compound & symmetry & theory & result \\
\hline
tetragonal BiGa2AlN4 & I-4, no. 82 & PBEsol & cell volume (Z = 2) 208.5 Å³; volume per atom 13.03 Å³ \\
orthorhombic TiSBr & Pmmn, no. 59 & r2SCAN+rVV10 & cell volume 130.5 Å³; number of atoms in the cell 6 \\